Compound & Space group & Functional & Result \\
\hline
orthorhombic Ni$_{2}$Si & Fmmm & PET-OMat-S (machine-learned potential) & unit cell volume 131.3 Å³; number of formula units Z 4 \\
rhombohedral Ca$_{2}$InPd$_{3}$ & R$\bar{3}$m & HSEsol & volume of the unit cell (hexagonal axes, 18 atoms) 357.2 Å³ \\